When Cu2SOH2 (Pmn21) is calculated with r2SCAN, the electron band mass is 0.45 m_0.